{"compound": "Ge₂La₂Sc", "space_group": "P4/mbm", "method": "r²SCAN", "electronic DOS at the Fermi energy [per eV per atom]": 0.53}
{"compound": "Ca2ZnSb2", "space_group": "Cmc21", "method": "r2SCAN and r2SCAN+rVV10", "remark": "signs depend on the cell's orientation", "r33 [pm/V]": 4.83, "r13 [pm/V]": 2.03, "r51 [pm/V]": 1.00, "r23 [pm/V]": 0.55, "r42 [pm/V]": -0.36}
{"compound": "AuBiO₆Sr₂", "space_group": "C2/m", "method": "r²SCAN", "total (electronic + ionic) dielectric constant": 15.3}
{"compound": "Ga5As2PS3", "space_group": "Pmm2", "method": "r2SCAN shifted to the HSE06 gap", "refractive index at 589 nm for light polarized along a": 3.05, "refractive index n along [010] at λ = 589 nm": 2.98, "refractive index along the c axis at 589 nm": 3.00}